compound  symmetry  functional  remark  result
tetragonal spinel CoMn₂O₄  -  r2SCAN+U  without LO-TO splitting  highest zone-center phonon frequency 659 cm⁻¹
La₂BiAlO₆  I4/m, tetragonal  SCAN+rVV10  -  volume 13 Å³ per atom
ScZrCS  P-6m2, hexagonal  r²SCAN  -  field gradient Vzz (Sc) -0.31 ×10²¹ V/m²; field gradient's asymmetry (Sc) 0.00; quadrupole coupling size (Sc) 1.66 MHz; highest NQR line (Sc) 0.356 MHz; field gradient Vzz (Zr) 1.18 ×10²¹ V/m²; field gradient's asymmetry (Zr) 0.00
Hf₄BC₃  Pm-3m, cubic  PET-MAD-S 1.6 (machine-learned potential)  -  lowest optical phonon at the zone centre (negative if imaginary) 137.1 cm⁻¹